First-principles data

| crystal | space group | system | theory | remark | result |
|---|---|---|---|---|---|
| 2H delafossite CuO2Y | - | F on the O site | r2SCAN with HSE06 band edges | - | charge-state transition level (+/0) referenced to the VBM 2.52 eV; charge-state transition level (+/0) under the CBM 1.43 eV; charge-state transition level (0/−) referenced to the VBM 2.60 eV; charge-state transition level (0/−) under the CBM 1.35 eV |
| CaMgSi | Pnma, orthorhombic | Mg self-interstitial | r2SCAN with HSE06 band edges | further charges may be stable | charge-state transition level (2+/+) referenced to the VBM 0.24 eV; charge-state transition level (2+/+) under the CBM 0.05 eV; charge-state transition level (+/0) referenced to the VBM 0.28 eV; charge-state transition level (+/0) under the CBM 0.01 eV |
| MgNa6S4 | P63mc, hexagonal | Mg-on-Na antisite, 6c site (0.15, 0.85, 0) | r2SCAN with HSE06 band edges | - | charge-state transition level (+/0) referenced to the VBM 3.49 eV; charge-state transition level (+/0) under the CBM 0.07 eV |
| fergusonite LaNbO4 | - | Ti on the Nb site | DFT-HSE06 | - | charge-state transition level (2+/+) referenced to the VBM 0.85 eV; charge-state transition level (2+/+) under the CBM 4.51 eV; charge-state transition level (+/−) referenced to the VBM 1.25 eV; charge-state transition level (+/−) under the CBM 4.12 eV |